TM predicts that Fe3Ni5 in Cmmm has a total magnetic moment per formula unit of 11.50 μB. r2SCAN predicts that LiPaUO6 in C2/c has a total magnetic moment per formula unit of 0.00 μB.